Task: estimate the r²SCAN+rVV10 with HSE06 band edges result for tetragonal NiF2(110) deposited on cubic Si(110), coincidence cell 2.
Answer: valence band discontinuity ΔEv (positive if higher in NiF2) -2.90 eV and conduction band discontinuity ΔEc (positive if higher in NiF2) 1.97 eV

Task: estimate the r²SCAN+rVV10 result for C5H12N2S (space group C2/c, No. 15).
Answer: average electron effective mass 3.50 mₑ

Q: What does r2SCAN meta-GGA give for TmCoSi2 (space group Cmcm, No. 63)?
A: The real part ε1 of the complex permittivity for 633 nm light is 0.74 and the ε″(633 nm) is 11.

Task: estimate the r²SCAN+SOC result for LiTlZn2O4 (space group I-42m, No. 121).
Answer: spin splitting ΔEVB 0.00 meV, conduction band spin-splitting energy 0.00 meV and coefficient α of the linear-in-k spin splitting in the conduction band 0.05 eV Å

Q: What does r2SCAN meta-GGA give for Zr5Zn4Ga (space group P4/mmm, No. 123)?
A: The spectral reflectance R(λ) at 450 nm is 54 %, the spectral reflectance R(λ) at 550 nm is 57 %, the spectral reflectance R(λ) at 633 nm is 55 % and the spectral reflectance R(λ) at 650 nm is 54 %.

Q: What does r2SCAN meta-GGA give for HfZrCu2 (space group P4/mmm)?
A: The Hf-5d N(EF) per eV per Hf atom is 0.99, the Zr-4d N(EF) per eV per Zr atom is 0.70 and the Cu-3d N(EF) per eV per Cu atom is 0.13.

Task: estimate the DFT-LDA result for La4In5Te13 (space group Pbam).
Answer: mean atomic volume 32.0 Å3/atom

Q: What does DFT (PBEsol) give for RbCrVCl6 (space group P-31c, No. 163)?
A: The largest single-site spin moment (m_max) is 2.923 Bohr magnetons.

Task: estimate the r2SCAN meta-GGA result for BaAu4Ga2Al (space group R-3m).
Answer: CIELAB lightness L* 84, CIELAB red-green coordinate a* 1, CIELAB b* -1 and CIELAB chroma 1

Q: What does r²SCAN+rVV10 give for SmOBr (space group P4/nmm, No. 129) (temp. 600 K)?
A: The median free path ℓ of the phonons that carry heat is 8.7 nm, the κ-weighted median phonon speed is 2.6 km/s and the median lifetime of the phonons responsible for heat conduction is 3.3 ps.

Task: estimate the r²SCAN+rVV10 result for Ba3Ge2Sb2 (space group Immm, No. 71).
Answer: small-sphere absorption in water over the 400–700 nm range 13 μm²/μm³ and small-sphere absorption in water over the 700–1350 nm range 6.9 μm²/μm³

Task: estimate the r²SCAN+rVV10 result for a-AlZnSiOx (Al:Zn:Si = 55:35:10) (remark: a learned potential made the glass).
Answer: mass density ρm 3.771 g cm⁻³, Young's modulus E 115.093 GPa, mean coordination of the cations 4.357, average bond distance 1.849 angstrom and formation energy E_f -2.699 eV per atom